DFT results

| crystal | case | method | ΔH_f (E_F = E_VBM + E_g/2) [eV] |
|---|---|---|---|
| ZnSc₂S₄ thiospinel | Hᵢ center, in the growth that favours it most | r²SCAN with HSE06 band edges | 1.04 |